With HSE, we obtain for the (0001) surface of Pd6La2B (P-3m1, trigonal) (film 15.9 angstroms in thickness) a work function φ of 3.80 eV.